Computed values

SnAuMg2Sr [#107] by r2SCAN → gold 5d occupation number per atom 9.8, centre of gravity of the occupied Au 5d states with respect to the Fermi energy -4.76 eV, tin 5s occupation number per atom 1.7, centre of gravity of the occupied Sn 5s states with respect to the Fermi energy -7.18 eV, tin 5p occupation number per atom 4.2, centre of gravity of the occupied Sn 5p states with respect to the Fermi energy -1.78 eV
HfV2Pd2 [Cmcm] by r2SCAN → formation enthalpy -0.3 eV atom⁻¹
Zn3IrSr2Ge4 [#115] by r2SCAN → formation enthalpy -0.4 eV atom⁻¹
AuScGe [#216] by r2SCAN → ε_inf 19.4, lattice contribution to the permittivity ε_latt 1.21, refractive index n 4.41, birefringence 0.000, R (below Eg) 0.397, electronic dipole polarizability 12.4 Å³ per formula unit
double perovskite InNaCs2F6 by r2SCAN → conduction-band effective mass 0.58 m0
Bi2Sn4P [#166], (10-11) face, film thickness 3.7 Å by PBEsol → work function 4.2 eV
AlMn3Nb3Si2 [#189], (20-21) face by r2SCAN → work function 4.3 eV
InO [I4/mmm], at 300 K by r2SCAN → phonon thermal conductivity along the a axis 25 W/(m·K), b-direction phonon thermal conductivity kph 25 W/(m·K), phonon thermal conductivity parallel to c 20 W/(m·K)
Au3PdSr4 [#25] by TM → average DOS within approximately ±0.2 eV of the Fermi level 0.497 states/eV per atom
R-3m Bi2Se3(0001) with a P6_3/mmc Ti2AlC(0001) overlayer by r2SCAN+rVV10 (remark: this method failed a lab check: work of separation) → work of separation 3.27 J/m2
AlIn4Zr5 [#123] by r2SCAN+rVV10 → bulk modulus K 105 GPa
AlHg2TlCl4 [#1] by r2SCAN+rVV10 → energy above the hull (EAH) 74 meV/atom, atomisation energy per atom 2.81 eV atom⁻¹, theoretical density 5.66 g/cc, formation energy per atom including spin-orbit coupling -1.166 eV atom⁻¹
Ag2Se [#63] by r2SCAN → silver 4d occupation number per atom 9.9, centre of gravity of the occupied Ag 4d states with respect to the Fermi energy -4.23 eV, selenium 4p occupation number per atom 4.8, centre of gravity of the occupied Se 4p states with respect to the Fermi energy -3.12 eV
Zn3Ni4V [#123] by r2SCAN → L* value 82, redness (a*) -1, colour coordinate b* 8, CIELAB chroma C* 8
SrSi2 [#212], (110) face, a half layer of Sr termination above SrSi2 by r2SCAN → work function 2.7 eV
PtTe [#131] by r2SCAN+rVV10 → 5d-projected local density of states at the Fermi level per eV per platinum atom 0.055, 5s-projected local density of states at the Fermi level per eV per tellurium atom 0.012, 5p-projected local density of states at the Fermi level per eV per tellurium atom 0.11